Simulation summary

r²SCAN+U and HSE06 gives nickel palladium titanium oxide (Ni2PdTiO6) (R3) a largest longitudinal e of 1.54 C/m², a largest longitudinal d of 6.5 pC/N, a largest shear d of 12.6 pC/N, a size of hydrostatic d of 3.3 pC/N, a largest longitudinal g of 29.2 mV m/N and a largest thickness coupling k2 of 3.1 %. r²SCAN predicts that hafnium zirconium platinum antimonide (HfZr2Pt4Sb4) (I-42m) has a largest longitudinal e of 0.05 C/m², a largest longitudinal d of 0.4 pC/N, a largest shear d of 0.9 pC/N, a size of hydrostatic d of 0.0 pC/N, a largest longitudinal g of 2.6 mV m/N and a largest thickness coupling k2 of 0.0 %. r²SCAN+U+rVV10 and PBEsol+U predicts that Cl17PW6 (C2) has a largest longitudinal e of 0.14 C/m², a largest longitudinal d of 5.0 pC/N, a largest shear d of 9.3 pC/N, a size of hydrostatic d of 5.4 pC/N, a largest longitudinal g of 89.3 mV m/N and a largest thickness coupling k2 of 1.3 %. r²SCAN+rVV10 and r²SCAN predicts that AlGaSe2Te2Zn (P1) has a largest longitudinal e of 0.12 C/m², a largest longitudinal d of 1.7 pC/N, a largest shear d of 2.8 pC/N, a size of hydrostatic d of 0.6 pC/N, a largest longitudinal g of 19.6 mV m/N and a largest thickness coupling k2 of 0.2 %. r²SCAN predicts that Ga2S3SeZn (P1) has a largest longitudinal e of 0.18 C/m², a largest longitudinal d of 1.9 pC/N, a largest shear d of 3.0 pC/N, a size of hydrostatic d of 0.3 pC/N, a largest longitudinal g of 25.0 mV m/N and a largest thickness coupling k2 of 0.4 %. r²SCAN predicts that AsBePSi (I2_12_12_1) has a largest longitudinal e of 0.20 C/m², a largest longitudinal d of 1.2 pC/N, a largest shear d of 2.2 pC/N, a size of hydrostatic d of 0.0 pC/N, a largest longitudinal g of 13.1 mV m/N and a largest thickness coupling k2 of 0.2 %. r²SCAN+rVV10 and r²SCAN gives MgGaAlTe2Se2 (C2) a largest longitudinal e of 0.16 C/m², a largest longitudinal d of 2.8 pC/N, a largest shear d of 6.5 pC/N, a size of hydrostatic d of 0.2 pC/N, a largest longitudinal g of 36.3 mV m/N and a largest thickness coupling k2 of 0.4 %. r²SCAN+rVV10 and r²SCAN gives Sr2BiInS5 (Cmc21) a largest longitudinal e of 0.53 C/m², a largest longitudinal d of 6.0 pC/N, a largest shear d of 15.6 pC/N, a size of hydrostatic d of 3.9 pC/N, a largest longitudinal g of 30.3 mV m/N and a largest thickness coupling k2 of 1.0 %. r²SCAN predicts that CaSnO2S (P4mm) has a largest longitudinal e of 0.95 C/m², a largest longitudinal d of 7.6 pC/N, a largest shear d of 6.6 pC/N, a size of hydrostatic d of 5.4 pC/N, a largest longitudinal g of 79.4 mV m/N and a largest thickness coupling k2 of 6.7 %. r²SCAN predicts that KHC4O4Cl2 (P1) has a largest longitudinal e of 0.32 C/m², a largest longitudinal d of 12.5 pC/N, a largest shear d of 16.0 pC/N, a size of hydrostatic d of 9.1 pC/N, a largest longitudinal g of 209 mV m/N and a largest thickness coupling k2 of 5.6 %. r²SCAN predicts that GeO8Zr3 (I-42m) has a largest longitudinal e of 1.96 C/m², a largest longitudinal d of 31.6 pC/N, a largest shear d of 78.9 pC/N, a size of hydrostatic d of 0.0 pC/N, a largest longitudinal g of 104 mV m/N and a largest thickness coupling k2 of 6.1 %. r²SCAN+U and HSE06 gives FeO6SbV (P4_2nm) a largest longitudinal e of 0.35 C/m², a largest longitudinal d of 0.7 pC/N, a largest shear d of 0.4 pC/N, a size of hydrostatic d of 1.0 pC/N, a largest longitudinal g of 3.8 mV m/N and a largest thickness coupling k2 of 0.2 %.